According to DFT-PBEsol, orthorhombic Ge$_3$O$_8$Ti in Pmmm has a volume of the unit cell (12 atoms) of 116.2 Å³ and a volume per atom of 9.683 Å³. At the DFT (r2SCAN) level, hexagonal Hf$_5$Sc in P$\bar{6}$2m shows a volume of the unit cell (Z = 1) of 135.2 Å³ and a volume per atom of 22.53 Å³.